| Compound | Symmetry | System | Theory | Remark | Result | experimental value |
|---|---|---|---|---|---|---|
| Sr2RhSbO6 | P21/c | - | r2SCAN meta-GGA | - | volume 12.6 Å³/atom | - |
| K2Cu3As4O12 | C2/m | - | r2SCAN+U | - | largest spin moment within a sphere 0.72 μB | - |
| CaB6 | Pm-3m | hole carriers | HSE06 + spin-orbit coupling | - | highest power factor over relaxation time (300 K) 13 ×10¹⁰ W/(m K² s); highest power factor over relaxation time (600 K) 38 ×10¹⁰ W/(m K² s); highest power factor over relaxation time (900 K) 71 ×10¹⁰ W/(m K² s) | - |
| Y2MoO3(SeO3)3 | P-1 | - | r2SCAN meta-GGA | - | elastic constant (C24) -0.1 GPa; elastic constant (C25) 7.6 GPa; elastic constant (C26) -7.8 GPa; elastic constant (C34) -0.9 GPa; elastic constant (C35) -2.5 GPa; elastic constant (C36) -3.7 GPa | - |
| Na/GaP(100) stack | - | - | r2SCAN with HSE06 band edges | this method failed a lab check: a barrier's change between two contacts on one III–V crystal; this method failed a lab check: a barrier's change between two nitrides or other such compounds on Si or Ge | electron barrier 1.02 eV; hole barrier 1.21 eV | Na on GaP: Schottky barrier for holes = 1.1 eV ((110) face, laterally homogeneous, image-force corrected, I/V) |
| Mn2Fe3Ga3 | Cm | - | r2SCAN meta-GGA | - | density 7.69 g/cm³; energy above competing phases 72 meV/atom; cohesive energy 3.73 eV/atom; states at Fermi level 0.52 per eV per atom | - |
| Cs3Pb2Br7 | I4/mmm | - | r2SCAN+rVV10 | - | mean Bader basin volume (Cs) 42.9 Å³; mean Bader basin volume (Pb) 23.7 Å³; mean Bader basin volume (Br) 43.7 Å³ | - |
| CuAlTeSe | I212121 | hole carriers | HSE06 + spin-orbit coupling | - | highest power factor over relaxation time (300 K) 11 ×10¹⁰ W/(m K² s); highest power factor over relaxation time (600 K) 36 ×10¹⁰ W/(m K² s); highest power factor over relaxation time (900 K) 59 ×10¹⁰ W/(m K² s) | - |
| InCrTeO6 | P321 | - | r2SCAN+U+rVV10 | - | shear modulus 88 GPa; Young's modulus 229 GPa | - |
| AlAs | F-43m | Mg migration by the vacancy mechanism, zinc-blende, on Al's site, paired with a vacancy of Al, charge -4 | HSE06 hybrid DFT | The guest and the vacancy have formal charges of one sign, so they may repel, and be kept together only by the definition; In r2SCAN a form with the empty site further from the guest, or the host further rearranged, lies up to 0.3 eV below the lowest compact form; The r2SCAN search in 216 sites also met a path whose top is at only about 1.5 eV | migration barrier (in all three dimensions) 1.80 eV; top of the highest hop in which the guest moves 0.90 eV | - |
| cubic HoNiSb(100) with a tetragonal SrNb4O6(001) overlayer | - | - | r2SCAN+rVV10 | this method failed a lab check: work of separation | work of separation 1.34 J/m² | - |
| CuAl2AsSe2 | I-4m2 | - | r2SCAN meta-GGA | - | electron-phonon coupling λ with 0.1 holes per atom in r2SCAN 0.23; logarithmic mean energy of the phonons that couple with 0.1 holes per atom in r2SCAN 13.3 meV; superconducting temperature by anisotropic theory with 0.1 holes per atom in r2SCAN 0.0 K; superconducting temperature with 0.1 holes per atom in r2SCAN 0.0 K | - |